DFT results

Within r2SCAN, Ca3YAu4Li4 (space group Cm) is found to have a mean Ca–neighbor distance (12 nearest neighbors) of 3.235 angstrom and a mean Y–neighbor distance (12 nearest neighbors) of 3.221 angstrom.

Within r2SCAN, TiHg2Cd (space group P4/mmm) is found to have a reflectance at 450 nm of 50 %, a reflectance at 550 nm of 46 %, a reflectance at 633 nm of 46 % and a reflectance at 650 nm of 46 %.

Within r2SCAN with HSE06 band edges, the point defect As_Se in BaB2Se6 (space group Cmce) (16g site at (0.21, 0.19, 0.59), under growth conditions most favorable to the defect) is found to have a defect formation energy E^f for a mid-gap Fermi level of 1.20 eV.

Ni3VTe2Se2 (space group Cmm2) was studied in r2SCAN, where its ρ × λ (worst axis) equals 36.9 ×10⁻¹⁶ Ω m² and its spin polarization P of the electric current equals -17 %.